Calculated properties

Co2Ir6Ga (P4_2/mnm) | r2SCAN+SOC | μ₀H_a 28 T | hardness parameter κ 5.52 | theoretical (BH)_max 43 kJ/m³ | spin contribution to the magnetization 0.46 T
Cr13Mn3 (Amm2) | r²SCAN | theoretical band-gap energy 0.00 eV